Computed values

At the r2SCAN+rVV10 with HSE06 band edges level, a fluorine-on-selenium substitution in Ag1 Cd1 In1 Se3 (space group Cm, No. 8) (2a site (0.5, 0, 0.25), most favorable growth conditions for the defect) shows a formation energy with Fermi level in mid gap of 1.08 eV.
At the HSE06 level, interstitial F in cubic BaF2 (space group Fm-3m) (remark: further charges may be stable) shows a transition level above valence band (0/-1) of 1.63 eV and a transition level below conduction band (0/-1) of 7.14 eV.
At the rVV10 level, a sheet of MnTa2F12 (space group P-1) (2 layers) shows a cleavage energy of 0.26 J/m².
At the r2SCAN level, Li1 O4 Rh1 Ti1 (space group Imma, No. 74) shows a nearest neighbours (Ti–O) of 1.96 Å, a nearest neighbours (Li–O) of 1.97 Å and a nearest neighbours (Rh–O) of 2.05 Å.